Simulation summary

Ga12IrCa4 (space group Im-3m); r²SCAN; small-sphere absorption in water over the 400–700 nm range: 15 μm²/μm³; small-sphere absorption in water over the 700–1350 nm range: 3.1 μm²/μm³
ZnRuZrSc (space group P4mm); r²SCAN; small-sphere absorption in water over the 400–700 nm range: 14 μm²/μm³; small-sphere absorption in water over the 700–1350 nm range: 4.2 μm²/μm³
Sc4BaO6 (space group Cmcm); r²SCAN; small-sphere absorption in water over the 400–700 nm range: 17 μm²/μm³; small-sphere absorption in water over the 700–1350 nm range: 30 μm²/μm³
Zr7Y (space group Fm-3m); r²SCAN; small-sphere absorption in water over the 400–700 nm range: 16 μm²/μm³; small-sphere absorption in water over the 700–1350 nm range: 4.8 μm²/μm³
Au5Ag2Ba4 (space group P2/m); r²SCAN; small-sphere absorption in water over the 400–700 nm range: 26 μm²/μm³; small-sphere absorption in water over the 700–1350 nm range: 9.6 μm²/μm³
Ti3V2Zn (space group P4/mmm); r²SCAN; small-sphere absorption in water over the 400–700 nm range: 12 μm²/μm³; small-sphere absorption in water over the 700–1350 nm range: 4.7 μm²/μm³
ordered Ta0.25Nb0.75Mo2 (space group Immm); r²SCAN; small-sphere absorption in water over the 400–700 nm range: 9.8 μm²/μm³; small-sphere absorption in water over the 700–1350 nm range: 3.8 μm²/μm³
Pd3RhLa2P4 (space group P-4m2); r²SCAN; small-sphere absorption in water over the 400–700 nm range: 17 μm²/μm³; small-sphere absorption in water over the 700–1350 nm range: 7.8 μm²/μm³
Au4Zn8Ga (space group Pmm2); r²SCAN; small-sphere absorption in water over the 400–700 nm range: 14 μm²/μm³; small-sphere absorption in water over the 700–1350 nm range: 2.7 μm²/μm³
Sr2Ni4SbAs3 (space group P-4m2); r²SCAN; small-sphere absorption in water over the 400–700 nm range: 24 μm²/μm³; small-sphere absorption in water over the 700–1350 nm range: 8.5 μm²/μm³
Be2CuPt3 (space group P4/mmm); r²SCAN; small-sphere absorption in water over the 400–700 nm range: 15 μm²/μm³; small-sphere absorption in water over the 700–1350 nm range: 5.5 μm²/μm³
GaIn6Mg2 (space group C2/m); r²SCAN; small-sphere absorption in water over the 400–700 nm range: 4.7 μm²/μm³; small-sphere absorption in water over the 700–1350 nm range: 1.3 μm²/μm³
Mg3NiIn (space group C2/m); r²SCAN; small-sphere absorption in water over the 400–700 nm range: 14 μm²/μm³; small-sphere absorption in water over the 700–1350 nm range: 3.7 μm²/μm³
RhCoZr6 (space group I4/mmm); r²SCAN; small-sphere absorption in water over the 400–700 nm range: 14 μm²/μm³; small-sphere absorption in water over the 700–1350 nm range: 4.2 μm²/μm³
Ag5Zn2Al2 (space group P-1); r²SCAN; small-sphere absorption in water over the 400–700 nm range: 15 μm²/μm³; small-sphere absorption in water over the 700–1350 nm range: 3.3 μm²/μm³
Y2ScTe (space group Amm2); r2SCAN+rVV10; small-sphere absorption in water over the 400–700 nm range: 23 μm²/μm³; small-sphere absorption in water over the 700–1350 nm range: 5.8 μm²/μm³
Al9Pt3Sr2 (space group Cmcm); r²SCAN; small-sphere absorption in water over the 400–700 nm range: 8.5 μm²/μm³; small-sphere absorption in water over the 700–1350 nm range: 3.6 μm²/μm³
AlPt4MgSc2 (space group P4/mmm); r²SCAN; small-sphere absorption in water over the 400–700 nm range: 29 μm²/μm³; small-sphere absorption in water over the 700–1350 nm range: 2.6 μm²/μm³
GaPd8 (space group I4/mmm); r²SCAN; small-sphere absorption in water over the 400–700 nm range: 18 μm²/μm³; small-sphere absorption in water over the 700–1350 nm range: 3.9 μm²/μm³
CrWHf (space group Imma); r²SCAN; small-sphere absorption in water over the 400–700 nm range: 10 μm²/μm³; small-sphere absorption in water over the 700–1350 nm range: 2.7 μm²/μm³
In5Au4La (space group C2/m); r²SCAN; small-sphere absorption in water over the 400–700 nm range: 16 μm²/μm³; small-sphere absorption in water over the 700–1350 nm range: 4.1 μm²/μm³
BiHf5 (space group Cmmm); r²SCAN; small-sphere absorption in water over the 400–700 nm range: 13 μm²/μm³; small-sphere absorption in water over the 700–1350 nm range: 5.0 μm²/μm³
V4BC2 (space group Cmcm); r²SCAN; small-sphere absorption in water over the 400–700 nm range: 13 μm²/μm³; small-sphere absorption in water over the 700–1350 nm range: 4.2 μm²/μm³
RhLaAsN (space group P4/nmm); r²SCAN; small-sphere absorption in water over the 400–700 nm range: 10 μm²/μm³; small-sphere absorption in water over the 700–1350 nm range: 7.2 μm²/μm³